DFT results

TiNbCo in Cmcm
functional: r2SCAN
Fermi-level density of states: 0.46 per eV per atom

ScFeMgO4 in R3m, #160
functional: r2SCAN+U
mass per unit volume: 3.92 g/cm3
decomposition energy ΔEd (compound minus competing phases): 54 meV per atom

Nb2NiTe2O10 in P-1, #2
functional: r2SCAN+U
minimum niobium–oxygen bond distance d_min: 1.80 Å
minimum tellurium–oxygen bond distance d_min: 1.90 Å
minimum nickel–oxygen bond distance d_min: 2.05 Å

stannite-type GaZn2CuS4, copper vacancy (VCu)
functional: DD-RSH-CAM
remark: further charges may be stable
(+/−) CTL above the VBM: 0.19 eV
(+/−) CTL below the CBM: 3.17 eV

AlCu3Ag4 in I4/mmm, #139
functional: PBEsol
V/N: 14.4 Å³ per atom

AuCu in Pmma, #51
functional: HSE06
theoretical E_gap: 0.00 eV

Pd3Sc3Ge2Si in P-62m, #189
functional: r2SCAN
Fermi-level density of states: 0.57 per eV per atom

LuFrS2 in R-3m, #166
functional: HSE06
VRH shear modulus G: 28.20 GPa
VRH Young's modulus: 70.03 GPa
elastic stiffness coefficient c11: 86.44 GPa
elastic stiffness coefficient c12: 23.22 GPa
elastic stiffness coefficient c13: 23.14 GPa
elastic stiffness coefficient c33: 95.06 GPa

MgHgSe2 in R3m, holes
functional: HSE06+SOC
largest ratio of power factor to scattering time at 300 K with a thermopower of at least 100 μV/K in magnitude: 5.9 ×10¹⁰ W/(m K² s)

Mg3Mn5O4(BO3)4 in P1
functional: r2SCAN+U
theoretical E_gap: 1.11 eV

Ta3AsTe3 in P63/m, #176
functional: r2SCAN
average imaginary part of the interband relative permittivity (800–2500 nm): 21

Pt6AgIn8 in R-3
functional: r2SCAN
DOS(EF) (with SOC): 0.30 per eV per atom

Pm-3m SrTl(110) on R32 Ga7Te10(01-12)
functional: r2SCAN+rVV10 with HSE06 band edges
remark: this method failed a lab check: a barrier's change between two metals on one substrate
Schottky barrier height for electrons: 0.65 eV
Schottky barrier height for holes: 0.84 eV

SnO in Pmn21, electrons
functional: r2SCAN+SOC
thermopower at 600 K for a doping level of 1e+18 cm⁻³: -500 uV/K
thermopower at 600 K for a doping level of 1e+19 cm⁻³: -307 uV/K
thermopower at 600 K for a doping level of 1e+20 cm⁻³: -153 uV/K
thermopower at 600 K for a doping level of 1e+21 cm⁻³: -75 uV/K

Ti6BTe2 in P-62m
functional: r2SCAN
average imaginary part of the interband relative permittivity (800–2500 nm): 40

Y2CrMnO6 in P21/c, (010) surface, 5.6 Å film
functional: HSEsol
remark: not the ground state
highest spin moment of any atom: 3.337 μ_B